DFT results

crystal; symmetry; theory; remark; conventional cell volume [Å³]; number of formula units Z
Mn5Ga2Sn; I-4m2; PET-OMat-S (machine-learned potential); not the ground state; 220.6; 2